First-principles data

Al₂Co₃Ge [No. 65]; vdW-DF2; volume of the conventional unit cell: 149.7 Å³; number of formula units Z: 2; volume per atom: 12.47 Å³
GaAlNi₃Ta [No. 47]; MACE-MPA-0 (machine-learned potential); volume of the conventional unit cell: 154.3 Å³; number of formula units Z: 2
In₂Li₃ [No. 166]; GGA-PBE; volume of the conventional unit cell (hexagonal axes, 15 atoms): 288.0 Å³
Ga₃In₃P₄As₂ [No. 156]; r2SCAN-L; volume of the conventional unit cell: 286.8 Å³; number of formula units Z: 1
Tl₂Cr₂O₇ (thallium dichromate) [No. 2]; r2SCAN+rVV10; volume of the conventional unit cell (Z = 2): 350.5 Å³; volume per atom: 15.93 Å³
MgCuAs [Pnma]; HSE06+D3; volume of the conventional unit cell (Z = 4): 184.7 Å³; volume per atom: 15.39 Å³
NiV₂O₁₀Se₂ [No. 2]; r2SCAN+U; volume of the conventional unit cell: 179.4 Å³; number of formula units Z: 1
BaAl2ZrO6 [P21/m]; GGA-PBEsol; volume of the conventional unit cell (20 atoms): 277.2 Å³
PbRb₂S₃ [No. 12]; r²SCAN; volume of the conventional unit cell: 828.0 Å³; number of formula units Z: 4
HfPtPd2 [I4/mmm]; PET-OMat-S (machine-learned potential); volume of the conventional unit cell (8 atoms): 130.5 Å³
Na₆TeSeH₂ [No. 225]; PBEsol+D3(BJ); volume of the conventional unit cell: 731.8 Å³; number of atoms in the cell: 40
PbCs₂I₄ [No. 12]; MACE-MPA-0 (machine-learned potential); volume of the conventional unit cell: 712.5 Å³; number of formula units Z: 2
PbIrBa [No. 129]; r2SCAN+SOC; volume of the conventional unit cell: 177.9 Å³; number of atoms in the cell: 6; volume per atom: 29.64 Å³
KAlSeTe [I212121]; PET-MAD-S 1.6 (machine-learned potential); volume of the conventional unit cell (Z = 4): 524.9 Å³
RbKCd2Sb2 [P-3m1]; GGA-PBEsol; volume of the conventional unit cell: 209.7 Å³; number of formula units Z: 1
AlPb₃La₁₂ [No. 123]; HSE; volume of the conventional unit cell (16 atoms): 522.3 Å³